{"formula": "C8H12Cu2O8P2(011)", "sg": "P21/c", "case": "terminated by H (out of HO) over H (out of CH2O3), O, a half-occupied layer of H, 3 H, Cu, H, CHO3 (out of CH2O3), O (out of HO) and CuC", "xc": "r2SCAN+rVV10", "atom-projected moment m of the Cu atoms closest to the surface [μ_B]": 0.65}
{"formula": "Ti8FeCo2", "sg": "C2/m", "xc": "r2SCAN", "electric field gradient Vzz at Fe [×10²¹ V/m²]": 3.69, "iron electric field gradient (EFG) asymmetry parameter": 0.15, "electric field gradient Vzz at Co [×10²¹ V/m²]": 6.07, "cobalt electric field gradient (EFG) asymmetry parameter": 0.28, "modulus of the cobalt nuclear quadrupole coupling e²Qq/h [MHz]": 61.7, "position of the highest-frequency peak in the cobalt NQR spectrum [MHz]": 13.1}